Computed values

Within r2SCAN+D3(BJ), Tl3Ga3S3Te2Se [P31m] is found to have a unit cell volume of 334.0 Å³ and a number of formula units Z of 1.
BaTiO3 [Pm] was studied in rigid-ion Morse (force field) (remark: doubtful), where its unit cell volume (Z = 1) equals 64.12 Å³.
triclinic KAg3Te2 [P-1] was studied in r2SCAN+rVV10, where its unit cell volume (Z = 2) equals 324.8 Å³.
Within PBEsol, monoclinic YCoNi3Sn6 [Cm] is found to have a unit cell volume (22 atoms) of 414.0 Å³.
Within HSE06+D3(BJ), triclinic MgBiSbF12 [P1] is found to have a unit cell volume (15 atoms) of 205.8 Å³.
orthorhombic BaCaCu4O8 [Cmmm] was studied in r2SCAN, where its unit cell volume equals 397.0 Å³, its number of formula units Z equals 2 and its volume per atom equals 14.18 Å³.
Within LDA+U, Y2PSb [P4/mmm] is found to have a unit cell volume of 99.38 Å³ and a number of formula units Z of 1.
CsMg2Zn2As3 [Pmmm] was studied in PBEsol, where its unit cell volume equals 194.9 Å³ and its number of formula units Z equals 1.